First-principles data

crystal & symmetry & theory & remark & result \\
\hline
LaAu3Al3 & Pmmn & r2SCAN & - & convex hull distance ΔE_hull 6 meV/atom; cohesive energy 4.29 eV atom⁻¹; D(E_F) 0.44 per eV per atom; unrenormalised electronic heat capacity coefficient 7.28 mJ/(mol K²); ρ 9.88 g/cm3; E_form (SOC) -0.755 eV atom⁻¹ \\
BaY5Ag6 & Cmmm & r2SCAN & - & convex hull distance ΔE_hull 61 meV/atom; cohesive energy 3.57 eV atom⁻¹; D(E_F) 0.64 per eV per atom; unrenormalised electronic heat capacity coefficient 18.1 mJ/(mol K²); ρ 6.75 g/cm3 \\
CrW2Te2Se4 & Pc & r²SCAN+rVV10 & - & convex hull distance ΔE_hull 82 meV/atom; cohesive energy 4.49 eV atom⁻¹; D(E_F) 0.06 per eV per atom; unrenormalised electronic heat capacity coefficient 1.35 mJ/(mol K²); ρ 8.22 g/cm3; E_form (SOC) -0.437 eV atom⁻¹ \\
LaPtSnSi & P21/m & r2SCAN & - & convex hull distance ΔE_hull 0.0 meV/atom; cohesive energy 5.44 eV atom⁻¹; D(E_F) 0.34 per eV per atom; unrenormalised electronic heat capacity coefficient 3.24 mJ/(mol K²); ρ 8.84 g/cm3; E_form (SOC) -1.048 eV atom⁻¹ \\
DyCu4Au & F-43m & r2SCAN & 4f levels left out & convex hull distance ΔE_hull 0.0 meV/atom; D(E_F) 0.52 per eV per atom; unrenormalised electronic heat capacity coefficient 7.38 mJ/(mol K²); ρ 11.63 g/cm3; E_form (SOC) -0.371 eV atom⁻¹ \\
La6Ag3N & P21/c & r2SCAN & - & convex hull distance ΔE_hull 76 meV/atom; cohesive energy 4.11 eV atom⁻¹; D(E_F) 0.86 per eV per atom; unrenormalised electronic heat capacity coefficient 20.2 mJ/(mol K²); ρ 6.61 g/cm3 \\
YMnGe & Pnma & r2SCAN & - & convex hull distance ΔE_hull 12 meV/atom; cohesive energy 4.45 eV atom⁻¹; D(E_F) 0.50 per eV per atom; unrenormalised electronic heat capacity coefficient 3.54 mJ/(mol K²); ρ 5.99 g/cm3 \\
Sc12Ni6Ag & Im-3 & r2SCAN & - & convex hull distance ΔE_hull 41 meV/atom; cohesive energy 4.47 eV atom⁻¹; D(E_F) 0.98 per eV per atom; unrenormalised electronic heat capacity coefficient 43.9 mJ/(mol K²); ρ 4.58 g/cm3 \\
ZrCrP & I4/mmm & r2SCAN & - & convex hull distance ΔE_hull 56 meV/atom; cohesive energy 5.17 eV atom⁻¹; D(E_F) 0.61 per eV per atom; unrenormalised electronic heat capacity coefficient 4.35 mJ/(mol K²); ρ 6.23 g/cm3 \\
Rh2Bi5 & C2/c & r²SCAN+rVV10 & - & convex hull distance ΔE_hull 110 meV/atom; cohesive energy 3.57 eV atom⁻¹; D(E_F) 0.51 per eV per atom; unrenormalised electronic heat capacity coefficient 8.47 mJ/(mol K²); ρ 12.05 g/cm3; E_form (SOC) -0.037 eV atom⁻¹ \\
Pt9Zn2Sb & P4/mmm & r2SCAN & - & convex hull distance ΔE_hull 17 meV/atom; cohesive energy 5.04 eV atom⁻¹; D(E_F) 0.59 per eV per atom; unrenormalised electronic heat capacity coefficient 16.7 mJ/(mol K²); ρ 18.1 g/cm3; E_form (SOC) -0.297 eV atom⁻¹ \\
ScMnRhPt & F-43m & r2SCAN & - & convex hull distance ΔE_hull 14 meV/atom; cohesive energy 5.51 eV atom⁻¹; D(E_F) 0.35 per eV per atom; unrenormalised electronic heat capacity coefficient 3.32 mJ/(mol K²); ρ 10.47 g/cm3; E_form (SOC) -0.902 eV atom⁻¹ \\